DFT results

[r²SCAN] beta-Ga2Se3 in Cc, at 300 K: frequency below which heat is carried (50%) = 37 cm-1, frequency below which heat is carried (90%) = 82 cm-1
[r²SCAN+U] AgCoF3 in C2/m, monoclinic: distance to the next valence band of its spin = 0.10 eV
[r²SCAN] amorphous Si–B–Zr–O–N (20.8 at.% Si, 12.9 at.% B, 5.5 at.% Zr, 38.3 at.% O and 22.5 at.% N) (remark: a learned potential made the glass): static dielectric constant = 6.731
[r²SCAN + spin-orbit coupling] Mg3Hf2ZrN6 in C2/m, monoclinic: undoped Seebeck coefficient (best conducting, 900 K) = -464 μV/K, undoped Seebeck coefficient (second, 900 K) = -463 μV/K, undoped Seebeck coefficient (third, 900 K) = -347 μV/K